Calculated properties

Crystal & Symmetry & Method & Remark & Result \\
\hline
ScIn₂AlN₄ & R3̄m & r²SCAN & - & unit cell volume (hexagonal axes) 270.8 Å³; number of atoms in the cell 24 \\
TiPdSi₂ & P4/mmm & DFT-LDA & - & unit cell volume 54.32 Å³; number of formula units Z 1 \\
V₃B₂ & P4/mbm & r²SCAN & - & unit cell volume 97.70 Å³; number of atoms in the cell 10 \\
CsRb₂PdF₅ & P4/mbm & r²SCAN+rVV10 & - & unit cell volume (Z = 2) 353.0 Å³ \\
Ta2Nb4AsP5 & Imm2 & PET-MAD-S 1.6+D3(BJ) (machine-learned potential) & - & unit cell volume 381.1 Å³; number of formula units Z 2; volume per atom 15.88 Å³ \\
CaRu₂Os₂B₄ & P4̄ & GGA-PBE & - & unit cell volume 227.2 Å³; number of formula units Z 2 \\
Cd₃CoS₄ & Amm2 & GGA-PBE & - & unit cell volume 383.8 Å³; number of atoms in the cell 16; volume per atom 23.99 Å³ \\
Sc₆PdTe₂ & P6̄2m & r²SCAN & - & unit cell volume 200.1 Å³; number of formula units Z 1; volume per atom 22.23 Å³ \\
ZnBi2O6 & P-31m & r²SCAN & - & unit cell volume 115.0 Å³; number of atoms in the cell 9; volume per atom 12.78 Å³ \\
Rb₄KCuSb₂ & R3̄m & r²SCAN+rVV10 & - & unit cell volume (hexagonal axes, 24 atoms) 920.9 Å³; volume per atom 38.37 Å³ \\
TiCoNiAl & Pmmm & GGA-PBEsol & - & unit cell volume 48.69 Å³; number of atoms in the cell 4 \\
Ge₂SiC & Pmn2₁ & PET-MAD-S 1.6 (machine-learned potential) & doubtful: it relaxed to a cell whose proportions differ from the given one's by over 8% & unit cell volume 122.2 Å³; number of atoms in the cell 8 \\